Simulation summary

PbInBr3 (R-3) | r2SCAN | ρ: 4.78 g/cc | cohesive energy: 2.76 eV/atom
CaBeF4 (Cmcm) | r2SCAN | ρ: 2.91 g/cc | energy relative to the most stable decomposition products: 14 meV/atom | cohesive energy: 5.46 eV/atom
Mg2AlTaO6 (R3) | PBE | ρ: 5.57 g/cc | energy relative to the most stable decomposition products: 36 meV/atom | cohesive energy: 6.17 eV/atom
TiReOsSb (P4/nmm) | r²SCAN+rVV10 | ρ: 14.56 g/cc | cohesive energy: 6.12 eV/atom | density of states at the Fermi level: 0.045 per eV per atom
Na2MgHgP (P4/nmm) | r²SCAN+rVV10 | ρ: 4.18 g/cc | energy relative to the most stable decomposition products: 92 meV/atom | cohesive energy: 2.14 eV/atom | density of states at the Fermi level: 0.17 per eV per atom
Y2O2Se (P-3m1) | r2SCAN | ρ: 5.54 g/cc | energy relative to the most stable decomposition products: -86 meV/atom
dzharkenite (FeSe2) | r2SCAN | ρ: 7.39 g/cc | cohesive energy: 3.51 eV/atom [experimental value: density 7.34 g/cm³ (dzharkenite, pyrite type, from X-ray cell)]
Cr3Ga (Pm-3n) | PBE | ρ: 7.74 g/cc | energy relative to the most stable decomposition products: 10 meV/atom | cohesive energy: 3.78 eV/atom | density of states at the Fermi level: 0.71 per eV per atom
TaRuB (Pmma) | PBE | ρ: 13.21 g/cc | energy relative to the most stable decomposition products: 14 meV/atom | cohesive energy: 7.66 eV/atom | density of states at the Fermi level: 0.56 per eV per atom
ZrCuSi (P63/mmc) | r2SCAN | ρ: 6.41 g/cc | cohesive energy: 5.42 eV/atom | density of states at the Fermi level: 0.463 per eV per atom
brownmillerite-type Sr2Co2O5 (Ima2) | r2SCAN | ρ: 5.30 g/cc | cohesive energy: 5.13 eV/atom | density of states at the Fermi level: 0.19 per eV per atom
CsRuPt3P2 (P4/nmm) | r2SCAN | ρ: 10.13 g/cc | cohesive energy: 4.95 eV/atom | density of states at the Fermi level: 0.332 per eV per atom
K2NiO2 (I4/mmm) | r²SCAN+rVV10 | ρ: 2.92 g/cc | energy relative to the most stable decomposition products: -18 meV/atom | cohesive energy: 3.84 eV/atom
NaCl-type YSb | r²SCAN+rVV10 | ρ: 5.92 g/cc | energy relative to the most stable decomposition products: -293 meV/atom | cohesive energy: 4.97 eV/atom | density of states at the Fermi level: 0.11 per eV per atom [experimental value: density 5.97 g/cm³ (298 K), cohesive energy 911 kJ/mol (heats of formation)]
CsCd2TlP2 (P4/nmm) | r²SCAN+rVV10 | ρ: 6.45 g/cc | cohesive energy: 2.40 eV/atom
GdCuO2 (R-3m) | PBE | ρ: 6.42 g/cc | energy relative to the most stable decomposition products: -4 meV/atom | cohesive energy: 5.68 eV/atom
TiVO4 (C222_1) | r²SCAN+U | ρ: 4.01 g/cc | energy relative to the most stable decomposition products: 25 meV/atom
cubic BaSnO3 (Pm-3m) | r2SCAN | ρ: 7.16 g/cc | energy relative to the most stable decomposition products: -36 meV/atom | cohesive energy: 5.23 eV/atom [experimental value: density 7.24 g/cm³ (cubic, 298 K)]
Cu9O2(PO4)4(OH)2 (P-1) | r2SCAN | ρ: 4.49 g/cc | energy relative to the most stable decomposition products: -13 meV/atom | cohesive energy: 4.62 eV/atom
Sr2NiFeO6 (Fm-3m) | r2SCAN | ρ: 5.84 g/cc | energy relative to the most stable decomposition products: 68 meV/atom | cohesive energy: 5.04 eV/atom | density of states at the Fermi level: 0.34 per eV per atom
Li3BeH5 (Fm-3m) | r2SCAN | ρ: 0.76 g/cc | energy relative to the most stable decomposition products: 46 meV/atom | cohesive energy: 2.58 eV/atom
RaPt2O4 (I4_1/a) | r2SCAN | ρ: 10.38 g/cc | energy relative to the most stable decomposition products: 3 meV/atom | cohesive energy: 4.79 eV/atom | density of states at the Fermi level: 0.48 per eV per atom
KNaMnO2 (Cccm) | r2SCAN | ρ: 3.25 g/cc | energy relative to the most stable decomposition products: 33 meV/atom | cohesive energy: 3.80 eV/atom
PuB4 (P4/mbm) | PBE | ρ: 9.45 g/cc | energy relative to the most stable decomposition products: -111 meV/atom | cohesive energy: 6.19 eV/atom | density of states at the Fermi level: 1.25 per eV per atom [experimental value: density 9.285 g/cm³ (tetragonal)]